{"formula": "rhombohedral PuErNa2O6", "sg": "R-3", "xc": "hybrid DFT (HSE06)", "remark": "4f levels left out", "calculated bandgap [eV]": 3.24}
{"formula": "rhombohedral CrGaF6", "sg": "R-3", "xc": "r2SCAN+U", "bulk elastic modulus [GPa]": 43}
{"formula": "LaSe2F", "sg": "Imma", "xc": "DFT (r2SCAN)", "cell volume per atom [Å^3/atom]": 23.0}
{"formula": "orthorhombic lanthanum ferrite (100) with a cubic aluminum(110) overlayer", "xc": "r2SCAN+rVV10", "shortest interfacial contact distance [angstrom]": 1.74, "interface dipole potential step ΔV [eV]": -0.0186}
{"formula": "rhombohedral CuCo3TaAs4", "sg": "R3m", "xc": "r2SCAN+rVV10", "magnetization M [Bohr magnetons per atom]": 0.00}
{"formula": "monoclinic Y4CI5", "sg": "C2/m", "xc": "r2SCAN+rVV10", "avg. Bader vol. (Y) [Å^3]": 17.0, "avg. Bader vol. (C) [Å^3]": 22.9, "avg. Bader vol. (I) [Å^3]": 42.6}
{"formula": "rhombohedral GeSc2S4", "sg": "R3m", "xc": "rVV10", "remark": "doubtful: the gap is so narrow that the bands may be inverted", "hole effective mass (harmonic mean over directions) [m_0]": 1.053}
{"formula": "Tl2Co(SO4)2·6H2O", "sg": "P21/c", "xc": "r2SCAN+U", "pressure derivative of the band gap [meV/GPa]": -28.3, "calculated band-gap deformation potential dE_g/d ln V [eV]": 0.78, "calculated aV (lowest direct gap) [eV]": 0.62, "logarithmic derivative of the magnetic moment with respect to volume": -0.01, "modulus of hydrostatic compression [GPa]": 27.7}